Computed values

orthorhombic ZrCuGe in Pnma, no. 62 was studied in DFT-r2SCAN, where its volume of the conventional unit cell (12 atoms) equals 193.3 Å³.
Within PBEsol+D3(BJ), monoclinic Sr2MgCl6 in C2/m, no. 12 is found to have a unit cell volume of 412.3 Å³ and a number of formula units Z of 2.
tetragonal YTaO4 in P-4m2, no. 115 was studied in DFT-PBE, where its cell volume (6 atoms) equals 69.46 Å³.
Within PET-OMat-S+D3(BJ) (machine-learned potential), triclinic CuAg3Zn2Si2S8 in P1, no. 1 is found to have a conventional cell volume of 314.5 Å³ and a number of formula units Z of 1.